DFT results

AuMg8Zn2 [C2/m, monoclinic] was studied in r2SCAN meta-GGA, where its mean Bader basin volume (Mg) equals 8.4 Å³, its mean Bader basin volume (Au) equals 53.5 Å³ and its mean Bader basin volume (Zn) equals 48.2 Å³.